DFT results

Ti6Sn2N (No. 225) by DFT (r2SCAN) → E above hull 55 meV atom⁻¹, cohesive energy E_c 5.09 eV per atom, density of states at the Fermi energy 0.47 per eV per atom, unenhanced Sommerfeld coefficient γ 9.99 mJ/(mol K²), crystallographic density D_x 6.18 g/cm³, formation energy with SOC -0.711 eV per atom
La8GaSb5 (No. 82) by ab initio molecular dynamics (r2SCAN+rVV10, at a learned potential's melting point) → latent heat of melting from ab initio MD 386 kJ/mol, ΔV_fus/V_solid 4.9 %, volume of the solid at the calculated melting point from ab initio molecular dynamics 34.56 A^3/atom, AIMD liquid density at the calculated melting point 5.86 g/cm³, mean atomic D_liq at the calculated T_m (ab initio MD) 1.7 10⁻⁵ cm²/s, liquid-phase Fermi-level DOS from first-principles molecular dynamics at the computed melting point 0.92 per eV and atom